{"compound": "Hf4SrTe8", "space_group": "C2/m, monoclinic", "method": "r2SCAN+rVV10", "volume [Å³/atom]": 33.6}
{"compound": "O4ScY", "space_group": "Cm, monoclinic", "system": "scandium vacancy defect, host decomposition products as atomic reservoirs", "method": "r2SCAN with HSE06 band edges", "remark": "further charges may be stable", "formation energy with Fermi level in mid gap [eV]": -0.08}
{"compound": "AuCa2Pd2", "space_group": "Immm, orthorhombic", "method": "r2SCAN", "quadrupole coupling size (Pd) [MHz]": 222, "highest NQR line (Pd) [MHz]": 64.3}
{"compound": "LaPuRb2Se4", "space_group": "P2/m, monoclinic", "method": "r2SCAN+rVV10", "sizes of spin moments (with spin-orbit coupling, Pu) [μB]": 4.66, "net spin moment (with spin-orbit coupling) [μB per formula unit]": 4.85}
{"compound": "BiK3O3", "space_group": "I-43m, cubic", "method": "HSE06", "electronic permittivity": 2.88, "refractive index": 1.70, "birefringence": 0.000, "reflectance below the gap": 0.067, "electronic polarisability [Å³ per formula unit]": 14.0}
{"compound": "Zr6CON", "space_group": "P42nm", "method": "r2SCAN", "interband ε2 (3 eV)": 14, "interband ε2 (5 eV)": 8.1}
{"compound": "BiCdO3", "space_group": "R3", "method": "r2SCAN", "energy of formation [eV/atom]": -1.15}
{"compound": "In2Li2Se6Si", "space_group": "Cc, monoclinic", "system": "chromium on the lithium site, site 4a: 0 0.1 0", "method": "HSE06", "transition level above valence band (+1/0) [eV]": 1.85, "transition level below conduction band (+1/0) [eV]": 0.60}
{"compound": "Cl6HfOS", "space_group": "P2_1/c, monoclinic", "method": "r2SCAN+rVV10", "calculated least direct gap with spin-orbit coupling [eV]": 3.63}
{"compound": "C7H6CuMo2N4O7", "space_group": "P-1, triclinic", "system": "(102) face, outermost layer O (out of OH), subsurface O, O, H (out of OH) and MoC3OH3", "method": "r2SCAN+rVV10", "filled surface states above valence top [eV]": 0.15, "tensile surface stress averaged over directions [N/m]": -0.2}
{"compound": "LiPa3Se8Tl4", "space_group": "R-3m, rhombohedral", "method": "r2SCAN+rVV10", "states at the Fermi level per eV per atom of its element (Tl 6s)": 0.002, "states at the Fermi level per eV per atom of its element (Tl 6p)": 0.047, "states at the Fermi level per eV per atom of its element (Pa 6d)": 0.42, "states at the Fermi level per eV per atom of its element (Pa 5f)": 1.14, "states at the Fermi level per eV per atom of its element (Se 4p)": 0.034}
{"compound": "film of tetragonal AlGaAs2(112) [zincblende (110)] on tetragonal CdSiAs2(110), coincidence cell 3", "method": "r2SCAN+rVV10", "remark": "not checked against measurements", "valence offset (film less substrate) [eV]": -0.08, "conduction offset (film less substrate) [eV]": 0.18}
{"compound": "Mo3V2W4", "space_group": "P-3m1, trigonal", "method": "r2SCAN", "shear modulus [GPa]": 124, "Young's modulus [GPa]": 324, "Poisson ratio": 0.31, "density [g/cm³]": 13.7, "hydrostatic bulk modulus [GPa]": 279, "universal anisotropy index": 0.19}
{"compound": "Al4AuCu3Sr2", "space_group": "P-4m2, tetragonal", "method": "r2SCAN", "interband ε2 (3 eV)": 4.6, "interband ε2 (5 eV)": 4.8}
{"compound": "MnSbSe4", "space_group": "C2/m, monoclinic", "system": "calculated at 300 K", "method": "r2SCAN+rVV10", "frequency below which heat is carried (50%) [cm-1]": 48, "frequency below which heat is carried (90%) [cm-1]": 98}
{"compound": "zinc-blende GaSb", "space_group": "F-43m, cubic", "system": "pair made of silicon on the antimony site and an antimony vacancy defect", "method": "r2SCAN", "remark": "Si_Sb–v_Sb(-2) can rearrange into a lower defect; the host may rearrange around Si_Sb–v_Sb(-2); Si_Sb–v_Sb can rearrange into a lower defect", "transition level above valence band (0/-2) [eV]": 0.37}
{"compound": "Ba4Br2Si3", "space_group": "P2_1/c, monoclinic", "system": "(010) face, outermost layer Ba, subsurface Ba and Ba", "method": "r2SCAN+rVV10", "surface energy [J/m2]": 0.61}
{"compound": "AgPbAsS3", "space_group": "P21/c", "method": "HSE06", "calculated band gap [eV]": 2.10}
{"compound": "Nb6Ta", "space_group": "I4/mmm, tetragonal", "method": "r2SCAN", "reflectance (450 nm) [%]": 55, "reflectance (550 nm) [%]": 51, "reflectance (633 nm) [%]": 52, "reflectance (650 nm) [%]": 54}
{"compound": "Mo2B in contact with 6H-SiC(000-1)", "method": "r2SCAN", "interface energy [J/m²]": 2.50}
{"compound": "ordered Hf0.5Zr1.5Zn", "space_group": "P4mm, tetragonal", "method": "PET-OMat-S (machine-learned potential)", "volume [Å³/atom]": 20.3}
{"compound": "CuO7P2Sr", "space_group": "P2_1/c, monoclinic", "method": "r2SCAN and HSE06", "strongest infrared line [cm-1]": 928, "strongest infrared line's intensity [km/mol]": 763, "total infrared intensity [km/mol]": 7473, "highest polar longitudinal frequency [cm-1]": 1213}
{"compound": "chalcopyrite AgInSe2", "system": "uniaxial [001] strain of +2.4%", "method": "evGW0@r2SCAN", "onset of strong absorption (10 per μm) [eV]": 2.096, "reflectance at 589 nm [%]": 25.31, "refractive index at 589 nm": 2.939, "extinction coefficient at 589 nm": 0.473, "refractive index at 193 nm": 2.408, "extinction coefficient at 193 nm": 1.639, "experiment": "unstrained AgInSe2 (chalcopyrite, I-42d): refractive index = 2.62 (at 10600 nm)"}
{"compound": "AsFe5", "space_group": "Cmmm, orthorhombic", "system": "(010) face, 11.8-Å-thick slab", "method": "PBEsol", "mean distance to the nearest neighbour [Å]": 2.426, "distance between the film's outermost nuclei [Å]": 10.04, "shortest distance between two atoms [Å]": 2.411}
{"compound": "Ga2Se2Te", "space_group": "Imm2, orthorhombic", "method": "HSE06+D3", "calculated least direct gap [eV]": 0.65, "calculated band gap with spin-orbit coupling [eV]": 0.48, "density [g/cm³]": 5.51, "energy above competing phases [meV/atom]": 31}
{"compound": "ε-Bi2O3", "system": "calculated at 300 K", "method": "r2SCAN", "median speed (heat carriers along the worst direction) [km/s]": 0.86, "median lifetime (heat carriers along the worst direction) [ps]": 11}
{"compound": "Ag2CdO4", "space_group": "I41/a", "system": "O vacancy", "method": "r2SCAN with HSE06 band edges", "zero phonon line (hole capture at charge 0) [eV]": 1.11, "relaxation energy (hole capture at charge 0) [eV]": 0.14, "emission peak if radiative (hole capture at charge 0) [eV]": 0.97, "emission width at 300 K (hole capture at charge 0) [eV]": 0.20}
{"compound": "Au3Ca3In", "space_group": "Cmcm, orthorhombic", "system": "(021) face", "method": "r2SCAN", "surface energy [J/m2]": 0.74}
{"compound": "La6PtRh2Ru", "space_group": "R3, rhombohedral", "method": "r2SCAN", "nearest neighbours (La–Ru) [Å]": 2.83, "nearest neighbours (La–Rh) [Å]": 2.89, "nearest neighbours (La–Pt) [Å]": 2.96}
{"compound": "La5Se4Zn", "space_group": "I4/mmm, tetragonal", "method": "r2SCAN+rVV10", "absorption of a small sphere in water (400 to 700 nm) [μm²/μm³]": 34, "absorption of a small sphere in water (700 to 1350 nm) [μm²/μm³]": 11}
{"compound": "LaNiCuGa", "space_group": "R3m", "system": "+1.5% uniaxial strain along [1-100]", "method": "HSE03", "calculated band gap [eV]": 0.00}
{"compound": "La2Ag2O2TeSe", "space_group": "P4mm", "method": "r2SCAN + spin-orbit coupling", "undoped Seebeck coefficient (900 K) [μV/K]": -251}